DFT results

formula; symmetry; functional; remark; result
LiN6TaZr3; C2; r²SCAN; -; volume of the conventional unit cell (22 atoms) 272.6 Å³
ZnNi(CN)2; P3m1; r²SCAN; -; "cell volume V 69.06 Å³; number of atoms in the cell 6"
Pr2SiB5; Cmmm; GGA-PBE; -; "unit cell volume 429.1 Å³; number of formula units Z 4"
OSW; P4/nmm; r²SCAN; -; conventional cell volume (Z = 2) 86.40 Å³
AlCl6Ni; C2/m; rev-vdW-DF2; -; "unit cell volume (Z = 4) 682.7 Å³; volume per atom 21.33 Å³"
CuGeSc; P-62m; GGA-PBEsol; -; "volume of the conventional unit cell 141.4 Å³; number of atoms in the cell 9"
As4Ga3Ge5KLa2O2; P21/m; HSE; -; "conventional cell volume 774.5 Å³; number of atoms in the cell 34; volume per atom 22.78 Å³"
Cd2ORb2Se2; P-1; r²SCAN; -; volume of the conventional unit cell (Z = 1) 191.6 Å³
Pd4AlGa3; Im-3m; r²SCAN; -; "volume of the conventional unit cell 230.7 Å³; number of atoms in the cell 16"
Cu3Au5In; Imm2; PET-MAD-S 1.6 (machine-learned potential); -; unit cell volume (Z = 2) 291.0 Å³
CrNZr2; P-3m1; GGA-PBEsol; -; "volume of the unit cell 121.2 Å³; number of atoms in the cell 8"
MnPt4Ni4; I4/mmm; SevenNet-0 (machine-learned potential); -; "unit-cell volume (18 atoms) 239.1 Å³; volume per atom 13.28 Å³"
calcium hexaboride; Pm-3m; PET-OMat-S+D3(BJ) (machine-learned potential); -; "cell volume V 69.51 Å³; number of atoms in the cell 7"
SrCaZr2O6; Pmm2; MACE-MPA-0 (machine-learned potential); -; "unit-cell volume 149.0 Å³; number of formula units Z 1; volume per atom 14.90 Å³"
Tl2In2IClBr2; P4mm; r²SCAN; -; "cell volume 266.5 Å³; number of formula units Z 1"
CrO5Ti2; P-1; r2SCAN+U; -; "volume of the unit cell 168.8 Å³; number of formula units Z 2"
Ti3GaC2; P63/mmc; r²SCAN; -; "cell volume 149.9 Å³; number of formula units Z 2"
COsTc2; P3m1; r²SCAN; -; volume of the unit cell (12 atoms) 143.4 Å³
Li2CoSnO4; P2/m; r2SCAN+U; -; "volume of the unit cell (8 atoms) 79.44 Å³; volume per atom 9.930 Å³"
CsF5MgPd; Imma; r2SCAN+rVV10; -; "unit cell volume (32 atoms) 501.8 Å³; volume per atom 15.68 Å³"
AsNiSi; Pbca; r²SCAN; -; "volume of the conventional unit cell (Z = 8) 351.1 Å³; volume per atom 14.63 Å³"
O6Pb2SnTi; P4/mmm; MACE-MPA-0 (machine-learned potential); -; unit-cell volume (Z = 1) 132.4 Å³
bromine chloride; Cmcm; HSEsol; -; "unit cell volume (Z = 4) 252.8 Å³; volume per atom 31.60 Å³"
Cs3F6Rh; C2/m; PET-MAD-S 1.6 (machine-learned potential); -; "unit-cell volume (20 atoms) 425.3 Å³; volume per atom 21.26 Å³"
Cl6LuTb; P-6; vdW-DF-cx; -; "volume of the unit cell 182.0 Å³; number of atoms in the cell 8; volume per atom 22.75 Å³"
YH3O3; P63/m; LDA; -; "unit cell volume 112.5 Å³; number of formula units Z 2"
Fe; Cmcm; r²SCAN; -; "volume of the conventional unit cell 48.60 Å³; number of atoms in the cell 4"
Hg2LiS4Tl; I-42m; PET-MAD-S 1.6 (machine-learned potential); -; unit-cell volume (Z = 2) 400.1 Å³
1T-titanium ditelluride; -; r2SCAN+D4; -; "unit-cell volume (3 atoms) 83.07 Å³; volume per atom 27.69 Å³"
MoNbTa4; Amm2; r2SCAN+SOC; -; cell volume (12 atoms) 210.6 Å³
GeIr2Ni2Si; P4mm; r²SCAN; -; "volume of the unit cell 76.19 Å³; number of atoms in the cell 6"
AsBiHg; P3m1; PET-OMat-S (machine-learned potential); doubtful: it relaxed to a cell whose proportions differ from the given one's by over 8%; unit cell volume (3 atoms) 88.89 Å³